{"compound": "Fe3O2Br5", "space_group": "Cm, no. 8", "method": "r2SCAN+U+rVV10", "largest atom-resolved magnetic moment [μ_B]": 3.50, "saturation magnetisation μ_0M_s [T]": 0.00, "lowest energy among non-FM spin configurations, referenced to FM [meV per magnetic atom]": -271}
{"compound": "VCoSi", "space_group": "F-43m, no. 216", "method": "DFT (LDA)", "calculated direct band gap [eV]": 0.975}